Compound; Symmetry; Functional; R at λ = 450 nm [%]; R at λ = 550 nm [%]; R at λ = 633 nm [%]; R at λ = 650 nm [%]
Ca2Zn12Al5; R-3m, rhombohedral; r2SCAN; 76; 75; 74; 74
La2HfIn9; P4/mmm, tetragonal; r2SCAN; 65; 68; 69; 69
KCd4Sb3; R-3m, rhombohedral; r2SCAN+rVV10; 51; 44; 38; 37
MgPdCu; Cm, monoclinic; r2SCAN; 55; 62; 66; 67
BaPd12Ge6; R-3m, rhombohedral; r2SCAN; 45; 55; 53; 51
MgPd4Ga3; R-3m, rhombohedral; r2SCAN; 37; 40; 72; 78
MgNi4P2; P42/mnm, tetragonal; r2SCAN; 41; 54; 58; 59
Sc2Zn6Sn3; P-62m; r2SCAN; 65; 65; 66; 67
Pd6CuSe2; Fmmm, orthorhombic; r2SCAN; 52; 57; 59; 60
Sc4As3P; Cmmm, orthorhombic; r2SCAN; 40; 41; 42; 43
Y12Ni5In; Immm, orthorhombic; r2SCAN; 51; 53; 53; 55
AuZnBi; R-3m, rhombohedral; r2SCAN+rVV10; 75; 74; 73; 74